compound	space group	case	theory	calculated band gap [eV]
C1 Hf2 Se1	P6_3/mmc	biaxially strained by +2.4% in the (0001) plane	WC	0.0
Ba3 Cu1 O6 Pt1	C2/c	-	r²SCAN	1.3